First-principles data

At the rev-vdW-DF2 level, rhombohedral VSiCSn (R3m) (remark: another spin order may be lower) shows a net magnetisation per formula unit of 2.12 μ_B.

According to r²SCAN, monoclinic CsRbGa<sub>2</sub>TaO<sub>5</sub>(AsO<sub>4</sub>) (Pm) has a net magnetisation per formula unit of 0.00 μ_B.

According to r2SCAN+U, triclinic Na<sub>2</sub>Ce<sub>3</sub>Br<sub>8</sub> (P1) has a net magnetisation per formula unit of 6.00 μ_B.

According to r²SCAN, rhombohedral LiAc<sub>4</sub>AsTe<sub>4</sub> (R-3m) has a net magnetisation per formula unit of 0.00 μ_B.

At the r²SCAN level, ScS (R3m) shows a net magnetisation per formula unit of 0.00 μ_B.

According to r²SCAN, tetragonal CdBeS<sub>2</sub> (I-42d) has a net magnetisation per formula unit of 0.00 μ_B.

According to r²SCAN, tetragonal CaFe<sub>4</sub>Al<sub>8</sub> (I4/mmm) has a net magnetisation per formula unit of 7.87 μ_B.

At the PBEsol level, cubic MnFe (Pm-3m) (remark: other calculations of this phase find no net moment) shows a net magnetisation per formula unit of 2.93 μ_B.

At the r2SCAN+rVV10 level, orthorhombic OsC<sub>2</sub>O<sub>2</sub>I<sub>2</sub> (Fdd2) shows a net magnetisation per formula unit of 0.00 μ_B.

At the r²SCAN level, orthorhombic Co<sub>14</sub>NiPd (Amm2) shows a net magnetisation per formula unit of 26.11 μ_B.

According to LDA, tetragonal FePt<sub>2</sub>Ni (P4/mmm) has a net magnetisation per formula unit of 3.75 μ_B.

According to r2SCAN+rVV10, orthorhombic Ba<sub>2</sub>SrSb<sub>2</sub> (Pnma) has a net magnetisation per formula unit of 0.00 μ_B.

According to PBEsol, triclinic Ba<sub>7</sub>Cu<sub>24</sub>ZrO<sub>32</sub> (P1) (remark: the magnetic order is undecided) has a net magnetisation per formula unit of 1.76 μ_B.

According to PBEsol, tetragonal GdNiPb<sub>2</sub> (P4/nmm) (remark: another spin order may be lower) has a net magnetisation per formula unit of 7.10 μ_B.

According to PBEsol, NaGaSi (P63/mmc) has a net magnetisation per formula unit of 0.00 μ_B.

At the r²SCAN level, orthorhombic Lu<sub>2</sub>W<sub>2</sub>O<sub>9</sub> (Cmc2<sub>1</sub>) shows a net magnetisation per formula unit of 0.00 μ_B.

According to vdW-DF2, hexagonal Mn<sub>3</sub>Sn (P6<sub>3</sub>/mmc) (remark: in its own antiferromagnetic order) has a net magnetisation per formula unit of 0.00 μ_B.

At the r2SCAN+rVV10 level, tetragonal lanthanum(III) telluride (P4<sub>2</sub>/nmc) shows a net magnetisation per formula unit of 0.00 μ_B.

According to r2SCAN+rVV10, monoclinic CuHfSnO<sub>5</sub> (P2<sub>1</sub>/c) has a net magnetisation per formula unit of 0.00 μ_B.

According to r2SCAN+rVV10, orthorhombic Na<sub>3</sub>SnBi<sub>2</sub> (Cmcm) has a net magnetisation per formula unit of 0.00 μ_B.

According to PBEsol, Zr3CoAl3Sn2 (P-62m) has a net magnetisation per formula unit of 1.11 μ_B.

At the PBEsol level, tetragonal Mg<sub>5</sub>Pt<sub>6</sub>Tl (P4/mmm) shows a net magnetisation per formula unit of 0.00 μ_B.

At the r2SCAN+U level, LiVO(PO4)·2H2O (Cmce) shows a net magnetisation per formula unit of 1.00 μ_B.

According to PBEsol, HgIn14Se14 (R3) has a net magnetisation per formula unit of 0.00 μ_B.